First-principles data

With DFT-r2SCAN, we obtain for orthorhombic Al5 Cu1 Ni1 Sr1 [Imm2, #44] a unit cell volume (Z = 2) of 281.1 Å³. With PET-OMat-S (machine-learned potential), we obtain for Ag2HgSnS2Se2 [Cm] a unit cell volume (Z = 4) of 869.0 Å³ and a volume per atom of 27.16 Å³.